First-principles data

YAuP₂ (space group No. 119) by SOGGA11 => cell volume 161.8 Å³, number of atoms in the cell 8
Cs₂SCl₄IBr (space group No. 107) by DFT-PBEsol => volume of the unit cell (18 atoms) 563.5 Å³, volume per atom 31.31 Å³
Mg2Cd2S3Se (space group Pmmm) by DFT-PBEsol => unit cell volume (8 atoms) 155.6 Å³
Sc₂CoZn₁₆ (space group No. 160) by DFT-r2SCAN => cell volume V (hexagonal axes) 840.8 Å³, number of formula units Z 3
KTa₄O₉F₃ (space group No. 198) by DFT-PBEsol => conventional cell volume (68 atoms) 1174 Å³
KNaCa₂I₂Br₄ (space group No. 38) by SevenNet-0 (machine-learned potential) => cell volume V 704.9 Å³, number of formula units Z 2, volume per atom 35.24 Å³
Ac2CuPdO6 (space group P21/c) by r²SCAN+U => volume of the conventional unit cell (20 atoms) 258.4 Å³, volume per atom 12.92 Å³
Ru₂CrSi (space group No. 123) by DFT-r2SCAN => unit cell volume 51.16 Å³, number of formula units Z 1, volume per atom 12.79 Å³
GaB₅N₅P (space group No. 156) by rev-vdW-DF2 => volume of the unit cell 111.6 Å³, number of atoms in the cell 12
RaSrCaSeO6 (space group F-43m) by DFT-r2SCAN => unit-cell volume (40 atoms) 547.6 Å³, volume per atom 13.69 Å³
Cu₂MgO₄ (space group No. 88) by DFT-r2SCAN => volume of the unit cell (Z = 4) 268.2 Å³
Rb₂MnTe₂ (space group No. 72) by DFT-r2SCAN => volume of the unit cell (20 atoms) 798.4 Å³